Calculated properties

r²SCAN+rVV10 gives Te2SO7 (Pmn21) a formation energy per atom of -1.27 eV/atom.

HSE06+D3(BJ) predicts that C2H6Hg (P21/c) (remark: doubtful: it includes the strain energy of another functional's geometry) has a formation energy per atom of -0.03 eV/atom.

r²SCAN+rVV10 predicts that Lu4FeZn3 (P4/mmm) has a formation energy per atom of -0.23 eV/atom.

DFT (r2SCAN) predicts that WB2C2 (P-6m2) has a formation energy per atom of 0.23 eV/atom.

PET-OMat-S (machine-learned potential) gives Fe7GaN2 (P4/mmm) a formation energy per atom of -0.12 eV/atom.

DFT (r2SCAN) gives LaPd2CuGa2 (Cmmm) a formation energy per atom of -0.66 eV/atom.

PET-OMat-S (machine-learned potential) predicts that Mg2Sn3 (R-3m) has a formation energy per atom of -0.06 eV/atom.

DFT (r2SCAN) predicts that Ba2HgCrO6 (P-1) has a formation energy per atom of -2.24 eV/atom.